Measured properties

## LaS
Measured results
Sommerfeld coefficient: 3.28 mJ/(mol K²)

## UCd11
Measured results
Sommerfeld coefficient: 800 mJ/(mol K²)

## CeCu2Si2 (polycrystal, approximate, normal state, extrapolated to 0 K)
Measured results
Sommerfeld coefficient: 1000 mJ/(mol K²)

## Na (polycrystal, thermally cycled; partly transformed to low-temperature phase)
Measured results
Sommerfeld coefficient: 1.4 mJ/(mol K²)

## CePt3Si (P4mm, tetragonal P4mm, approximate, normal state)
Measured results
Sommerfeld coefficient: 390 mJ/(mol K²)

## CeORuP (P4/nmm, ZrCuSiAs type)
Measured results
Sommerfeld coefficient: 76.8 mJ/(mol K²)

## UBe13 (cubic)
Measured results
Sommerfeld coefficient: 1100 mJ/(mol K²)

## YFe2Ge2 (I4/mmm, ThCr2Si2 type)
Measured results
Sommerfeld coefficient: 100 mJ/(mol K²)

## CeCu2Si2 (low-temperature C/T)
Measured results
Sommerfeld coefficient: 1100 mJ/(mol K²)

## EuOs4Sb12 (Im-3, filled skutterudite)
Measured results
Sommerfeld coefficient: 135 mJ/(mol K²)

## KOs2O6 (Fd-3m, β-pyrochlore, approximate)
Measured results
Sommerfeld coefficient: 71.01 mJ/(mol K²)

## Na (cast sample, may be mixed bcc and hcp phases after cooling, 0.15 to 1 K)
Measured results
Sommerfeld coefficient: 1.45 mJ/(mol K²)

## UPt4Ge12 (Im-3, filled skutterudite, fit including spin-fluctuation term)
Measured results
Sommerfeld coefficient: 156.1 mJ/(mol K²)

## Hf (P63/mmc, α, A3)
Measured results
Sommerfeld coefficient: 2.21 mJ/(mol K²)

## CeRh2Si2
Measured results
Sommerfeld coefficient: 23 mJ/(mol K²)

## TiN (Fm-3m, B1)
Measured results
Sommerfeld coefficient: 3.3 mJ/(mol K²)

## CoSi2
Measured results
Sommerfeld coefficient: 3.69 mJ/(mol K²)

## Re (low temperature)
Measured results
Sommerfeld coefficient: 2.5 mJ/(mol K²)

## CePtSi (heavy-fermion low-temperature C/T)
Measured results
Sommerfeld coefficient: 801 mJ/(mol K²)

## K
Measured results
Sommerfeld coefficient: 2.06 mJ/(mol K²)

## UBe13 (Fm-3c, NaZn13 type, normal state)
Measured results
Sommerfeld coefficient: 1100 mJ/(mol K²)

## PrRu4Sb12 (filled skutterudite, approximate)
Measured results
Sommerfeld coefficient: 59 mJ/(mol K²)

## PbMo6S8 (Chevrel)
Measured results
Sommerfeld coefficient: 125 mJ/(mol K²)

## Mg2Al3 (R3m, β')
Measured results
Sommerfeld coefficient: 6.6 mJ/(mol K²)